{"compound": "BaPd₂Sn₂", "space_group": "#12", "system": "+1.6% axial strain in the [100] direction", "method": "PBEsol", "lowest optical phonon at the zone centre (negative if imaginary) [cm⁻¹]": 55.82}
{"compound": "K₃LaTb₂Se₆", "space_group": "#12", "method": "HSE06", "remark": "4f levels left out", "computed least direct gap [eV]": 3.21}